First-principles data

monolayer Bi2Se3 on a Cr(100) electrode
functional: r²SCAN+rVV10
remark: the sheet didn't stay whole
work per unit area to rigidly separate the interface: 5.609 J/m^2
vertical distance between the monolayer and the surface: 1.498 Å
work function Φ of the contact: 4.125 eV
ΔE_vac on adding the sheet: 1.131 eV

monolayer SnSe2 on a TiSe2 electrode
functional: r²SCAN+rVV10
work per unit area to rigidly separate the interface: 0.241 J/m^2
vertical distance between the monolayer and the surface: 3.43 Å
work function Φ of the contact: 5.518 eV
ΔE_vac on adding the sheet: -0.102 eV

monolayer phosphorene on a Ca2N electrode
functional: r²SCAN+rVV10
remark: the sheet didn't stay whole
work per unit area to rigidly separate the interface: 1.921 J/m^2
vertical distance between the monolayer and the surface: 2.639 Å
work function Φ of the contact: 3.591 eV
ΔE_vac on adding the sheet: 0.683 eV

monolayer BiOI on a TiN(100) electrode
functional: r²SCAN+rVV10
work per unit area to rigidly separate the interface: 0.533 J/m^2
vertical distance between the monolayer and the surface: 3.215 Å
work function Φ of the contact: 2.836 eV
ΔE_vac on adding the sheet: 1.135 eV

monolayer ZrSe2 on RhTe2
functional: r²SCAN+rVV10
work per unit area to rigidly separate the interface: 0.316 J/m^2
vertical distance between the monolayer and the surface: 3.24 Å
work function Φ of the contact: 5.19 eV
ΔE_vac on adding the sheet: 0.00625 eV

monolayer InSe on NiSi2(111)
functional: r²SCAN+rVV10
work per unit area to rigidly separate the interface: 0.295 J/m^2
vertical distance between the monolayer and the surface: 3.13 Å
work function Φ of the contact: 4.71 eV
ΔE_vac on adding the sheet: -0.132 eV

monolayer PdS2 on an As(0001) electrode
functional: r²SCAN+rVV10
work per unit area to rigidly separate the interface: 0.287 J/m^2
vertical distance between the monolayer and the surface: 3.052 Å
work function Φ of the contact: 4.549 eV
ΔE_vac on adding the sheet: -0.012 eV

monolayer SnO on a Pt(111) electrode
functional: r²SCAN+rVV10
work per unit area to rigidly separate the interface: 2.481 J/m^2
vertical distance between the monolayer and the surface: 2.211 Å
work function Φ of the contact: 5.869 eV
ΔE_vac on adding the sheet: -1.861 eV

monolayer MoSe2 on a Rh(111) electrode
functional: r²SCAN+rVV10
work per unit area to rigidly separate the interface: 1.48 J/m^2
vertical distance between the monolayer and the surface: 2.33 Å
work function Φ of the contact: 5.18 eV
ΔE_vac on adding the sheet: -0.507 eV

monolayer InSe on a W(100) electrode
functional: r²SCAN+rVV10
remark: the sheet didn't stay whole
work per unit area to rigidly separate the interface: 5.108 J/m^2
vertical distance between the monolayer and the surface: 1.802 Å
work function Φ of the contact: 4.231 eV
ΔE_vac on adding the sheet: 0.913 eV

monolayer SnO on a Rh(100) electrode
functional: r²SCAN+rVV10
remark: the sheet didn't stay whole
work per unit area to rigidly separate the interface: 2.67 J/m^2
vertical distance between the monolayer and the surface: 2.06 Å
work function Φ of the contact: 5.20 eV
ΔE_vac on adding the sheet: -0.652 eV

monolayer MoSSe (S side down) on an AuAl2(111) electrode
functional: r²SCAN+rVV10
work per unit area to rigidly separate the interface: 0.739 J/m^2
vertical distance between the monolayer and the surface: 2.402 Å
work function Φ of the contact: 4.464 eV

monolayer MoSSe (S side down) on a Mo(111) electrode
functional: r²SCAN+rVV10
work per unit area to rigidly separate the interface: 2.345 J/m^2
vertical distance between the monolayer and the surface: 1.783 Å
work function Φ of the contact: 4.029 eV
ΔE_vac on adding the sheet: 0.268 eV

monolayer InSe on a 1T-TaS2 electrode
functional: r²SCAN+rVV10
work per unit area to rigidly separate the interface: 0.253 J/m^2
vertical distance between the monolayer and the surface: 3.29 Å
work function Φ of the contact: 5.20 eV
ΔE_vac on adding the sheet: -0.0825 eV

monolayer α-In2Se3 (octahedral In down) on a Nb2CS2 electrode
functional: r²SCAN+rVV10
work per unit area to rigidly separate the interface: 0.264 J/m^2
vertical distance between the monolayer and the surface: 3.30 Å
work function Φ of the contact: 5.90 eV
ΔE_vac on adding the sheet: -1.49 eV

monolayer ZrSe3 on a Pd(110) electrode
functional: r²SCAN+rVV10
remark: the sheet didn't stay whole
work per unit area to rigidly separate the interface: 2.31 J/m^2
vertical distance between the monolayer and the surface: 1.63 Å
work function Φ of the contact: 4.89 eV
ΔE_vac on adding the sheet: 0.0331 eV

monolayer HfS2 on HfN(100)
functional: r²SCAN+rVV10
work per unit area to rigidly separate the interface: 1.986 J/m^2
vertical distance between the monolayer and the surface: 2.617 Å
work function Φ of the contact: 2.235 eV
ΔE_vac on adding the sheet: 2.737 eV

monolayer WSSe (Se side down) on Ir(110)
functional: r²SCAN+rVV10
work per unit area to rigidly separate the interface: 1.70 J/m^2
vertical distance between the monolayer and the surface: 2.32 Å
work function Φ of the contact: 4.85 eV

monolayer ZrSe2 on VS2
functional: r²SCAN+rVV10
work per unit area to rigidly separate the interface: 0.278 J/m^2
vertical distance between the monolayer and the surface: 3.288 Å
work function Φ of the contact: 5.681 eV
ΔE_vac on adding the sheet: -0.113 eV

monolayer α-In2Se3 (tetrahedral In down) on Tl(0001)
functional: r²SCAN+rVV10
work per unit area to rigidly separate the interface: 0.377 J/m^2
vertical distance between the monolayer and the surface: 3.191 Å
work function Φ of the contact: 3.602 eV
ΔE_vac on adding the sheet: 1.784 eV

monolayer PdSe2 on a VTe2 electrode
functional: r²SCAN+rVV10
work per unit area to rigidly separate the interface: 0.282 J/m^2
vertical distance between the monolayer and the surface: 3.35 Å
work function Φ of the contact: 4.83 eV
ΔE_vac on adding the sheet: 0.0695 eV

monolayer MoSe2 on ZrC(100)
functional: r²SCAN+rVV10
work per unit area to rigidly separate the interface: 0.574 J/m^2
vertical distance between the monolayer and the surface: 3.137 Å
work function Φ of the contact: 4.008 eV
ΔE_vac on adding the sheet: 0.152 eV

monolayer antimonene on a Co(10-10) electrode
functional: r²SCAN+rVV10
remark: the sheet didn't stay whole
work per unit area to rigidly separate the interface: 3.11 J/m^2
vertical distance between the monolayer and the surface: 1.82 Å
work function Φ of the contact: 4.81 eV
ΔE_vac on adding the sheet: -0.434 eV

monolayer GaSe on Ti(0001)
functional: r²SCAN+rVV10
remark: the sheet didn't stay whole
work per unit area to rigidly separate the interface: 5.007 J/m^2
vertical distance between the monolayer and the surface: 1.899 Å
work function Φ of the contact: 4.753 eV
ΔE_vac on adding the sheet: 0.194 eV

monolayer MoSi2N4 on a Tl(10-10) electrode
functional: r²SCAN+rVV10
work per unit area to rigidly separate the interface: 0.296 J/m^2
vertical distance between the monolayer and the surface: 3.24 Å
work function Φ of the contact: 3.67 eV
ΔE_vac on adding the sheet: -0.0930 eV

monolayer GeS on HfN(100)
functional: r²SCAN+rVV10
remark: the sheet didn't stay whole
work per unit area to rigidly separate the interface: 1.97 J/m^2
vertical distance between the monolayer and the surface: 2.79 Å
work function Φ of the contact: 2.28 eV
ΔE_vac on adding the sheet: 1.61 eV

monolayer SnS2 on a V(100) electrode
functional: r²SCAN+rVV10
remark: the sheet didn't stay whole
work per unit area to rigidly separate the interface: 9.13 J/m^2
vertical distance between the monolayer and the surface: 1.12 Å
work function Φ of the contact: 3.88 eV
ΔE_vac on adding the sheet: 1.88 eV

monolayer GeSe on Re(10-10)
functional: r²SCAN+rVV10
remark: the sheet didn't stay whole
work per unit area to rigidly separate the interface: 3.979 J/m^2
vertical distance between the monolayer and the surface: 1.833 Å
work function Φ of the contact: 4.814 eV
ΔE_vac on adding the sheet: -0.519 eV

monolayer MoSSe (S side down) on a ZrSiSe electrode
functional: r²SCAN+rVV10
work per unit area to rigidly separate the interface: 0.297 J/m^2
vertical distance between the monolayer and the surface: 3.339 Å
work function Φ of the contact: 4.918 eV
ΔE_vac on adding the sheet: -0.601 eV

monolayer MoS2 on a Pd(110) electrode
functional: r²SCAN+rVV10
work per unit area to rigidly separate the interface: 1.64 J/m^2
vertical distance between the monolayer and the surface: 2.15 Å
work function Φ of the contact: 4.80 eV

monolayer WSSe (Se side down) on a NiTe2 electrode
functional: r²SCAN+rVV10
work per unit area to rigidly separate the interface: 0.294 J/m^2
vertical distance between the monolayer and the surface: 3.576 Å
work function Φ of the contact: 4.653 eV
ΔE_vac on adding the sheet: 0.586 eV

monolayer ZrSe2 on a NiSi2(111) electrode
functional: r²SCAN+rVV10
work per unit area to rigidly separate the interface: 0.709 J/m^2
vertical distance between the monolayer and the surface: 2.546 Å
work function Φ of the contact: 4.737 eV